Calculated properties

Zr2Te3Se [P-3m1, #164] by r2SCAN+rVV10 => stacking period per layer in the parent crystal 6.69 Å, nearest atom-pair distance across the interlayer gap 3.83 Å
La2Te5 [Cmcm, #63] by r2SCAN+rVV10 => stacking period per layer in the parent crystal 22.55 Å, nearest atom-pair distance across the interlayer gap 4.34 Å